## Li2SiF6 (P-31m)
PET-MAD-S 1.6 (machine-learned potential) results
lowest q = 0 optical phonon frequency ν_opt (minus sign if imaginary): 153.3 1/cm

## LaPdGa2Si (I4mm)
MACE-MPA-0 (machine-learned potential) results
lowest q = 0 optical phonon frequency ν_opt (minus sign if imaginary): 84.87 1/cm

## tetragonal ZnPdMg5 (P4/mmm)
HSE06 results
lowest q = 0 optical phonon frequency ν_opt (minus sign if imaginary): 96.87 1/cm

## monoclinic YBi2S4Cl (C2/m)
PET-OMAD-S (machine-learned potential) results
lowest q = 0 optical phonon frequency ν_opt (minus sign if imaginary): 36.97 1/cm

## CaCd2ZnSe4 (R3m)
HISS results
lowest q = 0 optical phonon frequency ν_opt (minus sign if imaginary): 21.20 1/cm

## Mn2CoAl (F-43m), +1% uniaxial strain along [001], other dimensions held
r²SCAN results
lowest q = 0 optical phonon frequency ν_opt (minus sign if imaginary): 164.5 1/cm

## tetragonal SnCu2Au2Sb (I4mm), under biaxial strain of -2% in the (001) plane
PBEsol results
lowest q = 0 optical phonon frequency ν_opt (minus sign if imaginary): 46.95 1/cm

## cubic WV4Ti (F-43m), biaxially strained by +2% in the (001) plane, cell otherwise fixed
SevenNet-l3i5 (machine-learned potential) results
lowest q = 0 optical phonon frequency ν_opt (minus sign if imaginary): 84.83 1/cm

## tetragonal RuYSi (P4/nmm), at the lattice parameters of YFeSi
PBEsol results
lowest q = 0 optical phonon frequency ν_opt (minus sign if imaginary): 148.3 1/cm

## YPt (Cmcm)
SevenNet-l3i5 (machine-learned potential) results
lowest q = 0 optical phonon frequency ν_opt (minus sign if imaginary): 60.33 1/cm

## rhombohedral Ga7P3N2Sb2 (R3m)
PET-OMat-S (machine-learned potential) results
lowest q = 0 optical phonon frequency ν_opt (minus sign if imaginary): 10.18 1/cm

## W2OF8 (C2/m), +3.6% biaxial strain in the (001) plane
r2SCAN+rVV10 results
lowest q = 0 optical phonon frequency ν_opt (minus sign if imaginary): 21.43 1/cm

## orthorhombic AuTa5 (Cmmm)
HSE06 results
lowest q = 0 optical phonon frequency ν_opt (minus sign if imaginary): 77.77 1/cm

## orthorhombic Co2C (Pnnm), [100] axis strained uniaxially by -1.2%
PBEsol results
lowest q = 0 optical phonon frequency ν_opt (minus sign if imaginary): 147.8 1/cm

## trigonal Nb5Ta4 (P-3m1)
MACE-MPA-0 (machine-learned potential) results
lowest q = 0 optical phonon frequency ν_opt (minus sign if imaginary): 64.13 1/cm

## cubic Rh7Ti (Fm-3m)
HSE06 results
lowest q = 0 optical phonon frequency ν_opt (minus sign if imaginary): 124.3 1/cm

## LiMgLaPd2 (I-4m2), -0.8% uniaxial strain along [100]
PET-OMAD-S (machine-learned potential) results
lowest q = 0 optical phonon frequency ν_opt (minus sign if imaginary): 73.78 1/cm

## alpha-N (Pa-3), at 2 GPa
MACE-MPA-0+D3(BJ) (machine-learned potential) results
remark: doubtful: the result may have an error that comes from the set-up or the analysis
lowest q = 0 optical phonon frequency ν_opt (minus sign if imaginary): 46.78 1/cm

## rhombohedral Al2B3P4N (R3m)
HSE06 results
lowest q = 0 optical phonon frequency ν_opt (minus sign if imaginary): -152.9 1/cm

## tetragonal CO2 (P42/mnm)
PET-MAD-S 1.6+D3(BJ) (machine-learned potential) results
lowest q = 0 optical phonon frequency ν_opt (minus sign if imaginary): 100.8 1/cm

## CsLaTe2O8 (P-3m1)
PBEsol results
remark: doubtful: two programs disagree under PBEsol
lowest q = 0 optical phonon frequency ν_opt (minus sign if imaginary): 18.78 1/cm

## rhombohedral Bi6Ag3PtNi2 (R-3), under biaxial strain of +0.5% in the (0001) plane
PBEsol results
lowest q = 0 optical phonon frequency ν_opt (minus sign if imaginary): 54.10 1/cm

## tetragonal Al3CuPd2 (P4/mmm)
PBEsol results
lowest q = 0 optical phonon frequency ν_opt (minus sign if imaginary): 91.52 1/cm
basal-plane ρe-ph at 300 K: 8.139 μΩ-cm
300 K lattice-scattering resistivity along c: 13.08 μΩ-cm
electron-phonon coupling constant λ: 0.369
average distance an electron travels between collisions at 300 K: 14.04 nm

## auricupride (Cu3Au)
r²SCAN results
lowest q = 0 optical phonon frequency ν_opt (minus sign if imaginary): 119.7 1/cm